Q: What does DFT (r2SCAN) give for CuGeAs2 (space group I-42d)?
A: The average Cu Bader charge is 0.22 e, the average Ge Bader charge is 0.45 e and the average As Bader charge is -0.34 e.

Q: What does DFT (r2SCAN) give for Mg5TiPt6 (space group Immm)?
A: The average Mg Bader charge is 1.62 e, the average Ti Bader charge is 1.64 e and the average Pt Bader charge is -1.62 e.

Task: estimate the DFT (r2SCAN) result for Co7Ga3 (space group C2/m).
Answer: average Co Bader charge -0.10 e and average Ga Bader charge 0.24 e

Q: What does r²SCAN+U give for tetragonal NdNiO₂ (space group P4/mmm)?
A: The average Nd Bader charge is 2.09 e, the average Ni Bader charge is 0.66 e and the average O Bader charge is -1.37 e.

Task: estimate the DFT (r2SCAN) result for La2Co2Cl (space group P-6m2).
Answer: average La Bader charge 1.36 e, average Co Bader charge -0.92 e and average Cl Bader charge -0.89 e

Task: estimate the DFT (r2SCAN) result for orthorhombic ScMgPt₂ (space group Cmmm).
Answer: average Sc Bader charge 1.67 e, average Mg Bader charge 1.62 e and average Pt Bader charge -1.65 e

Task: estimate the DFT (r2SCAN) result for tetragonal Y₂HfPt₄Ga₃ (space group P-4m2).
Answer: average Y Bader charge 1.82 e, average Hf Bader charge 1.65 e, average Pt Bader charge -1.49 e and average Ga Bader charge 0.22 e

Q: What does DFT (r2SCAN) give for La3Tl5 (space group Cmcm)?
A: The average La Bader charge is 1.39 e and the average Tl Bader charge is -0.83 e.

Q: What does DFT (r2SCAN) give for Ba3Ga2SnSi (space group Imm2)?
A: The average Ba Bader charge is 1.18 e, the average Ga Bader charge is -0.50 e, the average Sn Bader charge is -1.23 e and the average Si Bader charge is -1.31 e.

Task: estimate the DFT (r2SCAN) result for monoclinic Ba₆YCu₃O₁₁ (space group Cm).
Answer: average Ba Bader charge 1.53 e, average Y Bader charge 2.14 e, average Cu Bader charge 0.97 e and average O Bader charge -1.29 e

Task: estimate the DFT (r2SCAN) result for rhombohedral ZrTiZn₁₇ (space group R3m).
Answer: average Zr Bader charge 1.45 e, average Ti Bader charge 1.26 e and average Zn Bader charge -0.16 e

Q: What does r²SCAN+rVV10 give for rhombohedral Sr₂Ni₂Si (space group R-3m)?
A: The average Ni Bader charge is -0.73 e and the average Si Bader charge is -0.22 e.

Task: estimate the r²SCAN+rVV10 result for trigonal Bi₂In₂Te₅ (space group P-3m1).
Answer: average Bi Bader charge 0.64 e, average In Bader charge 0.69 e and average Te Bader charge -0.53 e

Q: What does DFT (r2SCAN) give for trigonal Cs₂HfF₆ (space group P-3m1)?
A: The average Cs Bader charge is 0.94 e, the average Hf Bader charge is 2.88 e and the average F Bader charge is -0.79 e.

Task: estimate the DFT (r2SCAN) result for PbYF7 (space group P21).
Answer: average Pb Bader charge 2.57 e, average Y Bader charge 2.45 e and average F Bader charge -0.72 e

Q: What does r²SCAN+rVV10 give for triclinic Pb₄La₂O₇ (space group P-1)?
A: The average Pb Bader charge is 1.19 e, the average La Bader charge is 2.16 e and the average O Bader charge is -1.30 e.